1. MgBi2O4 in C2/m: r2SCAN+rVV10 unit cell volume (14 atoms) 196.9 Å³
2. Ti3S4F in No. 14: r2SCAN+rVV10 unit cell volume 577.9 Å³, number of formula units Z 4
3. NbCoSi in No. 129: TPSS volume of the unit cell (6 atoms) 79.98 Å³
4. scheelite LuVO4: DFT (PBEsol) cell volume 269.8 Å³, number of atoms in the cell 24, volume per atom 11.24 Å³